Computed values

r2SCAN gives ReNaF₆ [#132] (remark: the magnetic order is undecided) a magnetic moment of 0.00 μB/atom. PBEsol+SOC predicts that Nb₂CrCN₂ [#139] has a magnetic moment of 0.29 μB/atom. HSE06 predicts that Al₂CuSe₃I [#1] has a magnetic moment of 0.00 μB/atom. r2SCAN+rVV10 gives NaSrAlH2F4 [P3] a magnetic moment of 0.00 μB/atom. r2SCAN+U+rVV10 gives MnTlK₂Cl₈ [#2] a magnetic moment of 0.33 μB/atom. r2SCAN predicts that Ta4Co8Ga3Al [I4/mmm] has a magnetic moment of 0.50 μB/atom. OFR2 predicts that Cu₄NiCo [#10] has a magnetic moment of 0.35 μB/atom. SCAN predicts that Al₂₀Ti₂La [#227] has a magnetic moment of 0.01 μB/atom. HSE06 gives Ni₄CaO₈ [#166] (uniaxial strain ε = -1% along [0001]) a magnetic moment of 0.15 μB/atom. r2SCAN+rVV10 predicts that FePtNi10 [C2/m] has a magnetic moment of 0.91 μB/atom. r2SCAN+U predicts that PuScO₃ [#62] has a magnetic moment of 0.00 μB/atom. r2SCAN predicts that HfSnMoO6 [P42nm] has a magnetic moment of 0.00 μB/atom. r2SCAN gives Hg3InAsSF4 [P3m1] a magnetic moment of 0.00 μB/atom. PBEsol gives SnMnNa₂Se₄ [#82] a magnetic moment of 0.00 μB/atom. LDA gives Ga₄Mn [#229] ((001)-plane biaxial strain: +2%) a magnetic moment of 0.00 μB/atom. PBEsol gives Fe5Ge [P-3m1] a magnetic moment of 1.64 μB/atom.